{"formula": "tetragonal Ag2Cu3", "sg": "I4/mmm", "xc": "PET-MAD-S 1.6 (machine-learned potential)", "remark": "without LO-TO splitting", "highest zone-center phonon frequency [cm-1]": 215}
{"formula": "Sn2VO6", "sg": "C2/m", "xc": "r2SCAN+U+rVV10", "remark": "the magnetic order is undecided", "largest atomic moment [μB]": 0.89, "magnetisation [T]": 0.11, "lead of parallel spins over the best other order [meV per magnetic atom]": 0.0}
{"formula": "hexagonal AlCeH2Ir", "sg": "P6_3/mmc", "xc": "r²SCAN", "states at the Fermi level per eV per atom of its element (Ce 5d)": 0.69, "states at the Fermi level per eV per atom of its element (Ce 4f)": 0.52, "states at the Fermi level per eV per atom of its element (Ir 5d)": 0.23, "states at the Fermi level per eV per atom of its element (Al 3p)": 0.50, "states at the Fermi level per eV per atom of its element (H 1s)": 0.007}
{"formula": "metavariscite AlPO4·2H2O", "xc": "HSE06", "calculated band gap [eV]": 7.6}
{"formula": "(10-110) rhombohedral FeO7RbSe2 surface", "sg": "R-3m", "case": "O termination above O, O and Se", "xc": "r2SCAN+U", "moment within spheres of topmost atoms (Fe) [μB]": 3.87}
{"formula": "Al(001) on a SiC(10−10) (4H type) substrate", "xc": "r2SCAN+rVV10", "remark": "this method failed its lab check", "work of separation [J/m²]": 2.90, "work of adhesion (at most twice the metal's surface energy) [J/m²]": 2.39, "contact angle [degrees]": 0, "observed": "Al on SiC: work of adhesion 1.45 J/m² (1373 K, liquid metal)"}
{"formula": "tetragonal LaRu2Zr2", "sg": "I4/mmm", "xc": "PBEsol", "remark": "doubtful", "density of states within about 0.2 eV of the Fermi level [states/eV per atom]": 0.939}
{"formula": "orthorhombic CuPt6Zn5", "sg": "Immm", "xc": "r²SCAN", "states at the Fermi level per eV per atom of its element (Pt 5d)": 0.20, "states at the Fermi level per eV per atom of its element (Cu 3d)": 0.16, "states at the Fermi level per eV per atom of its element (Zn 3d)": 0.008}
{"formula": "orthorhombic CsF6HgNi", "sg": "Imma", "xc": "HSE06", "sizes of the largest moments within atomic spheres (Ni) [μB]": 0.86}
{"formula": "cubic Cl3CsYb", "xc": "PBEsol+SOC", "lowest optical phonon at the zone centre (negative if imaginary) [cm⁻¹]": 39.50}
{"formula": "Ca2MgAsP", "sg": "Cmc21", "case": "at 600 K", "xc": "r²SCAN", "median free path (heat carriers) [nm]": 14, "median speed (heat carriers) [km/s]": 2.8, "median lifetime (heat carriers) [ps]": 4.4}
{"formula": "rhombohedral Al7Au3Sm", "sg": "R-3c", "xc": "r²SCAN", "remark": "metallic, and in good metals electrons carry most of the heat", "bulk over shear modulus": 1.57, "longitudinal sound speed [km/s]": 5.16, "transverse sound speed [km/s]": 3.03, "mean sound speed [km/s]": 3.36, "Debye temperature [K]": 381, "minimum lattice thermal conductivity [W/(m K)]": 0.91}
{"formula": "monoclinic Br6Cu2K2Pd", "sg": "C2/m", "xc": "r2SCAN+rVV10", "hole mass (at 10° from a) [m_e]": 2.4, "hole mass (along b) [m_e]": 2.8, "hole mass (at 10° from the normal to the ab plane) [m_e]": 12}
{"formula": "Sc5Ir4Cu", "sg": "P4/mmm", "xc": "r²SCAN", "shear modulus [GPa]": 76.1, "Young's modulus [GPa]": 196, "Poisson ratio": 0.29, "density [g/cm³]": 10.5, "hydrostatic bulk modulus [GPa]": 154, "universal anisotropy index": 0.04}
{"formula": "orthorhombic InY2Zn2", "sg": "Cmmm", "xc": "r²SCAN", "field gradient Vzz (In) [×10²¹ V/m²]": 7.91, "field gradient's asymmetry (In)": 0.08, "quadrupole coupling size (In) [MHz]": 148, "highest NQR line (In) [MHz]": 24.6}
{"formula": "YSe(100)/V3B4(110) junction", "xc": "r2SCAN+rVV10", "work of separation [J/m²]": 2.33, "shortest distance across [Å]": 2.41, "contact potential [eV]": -2.17}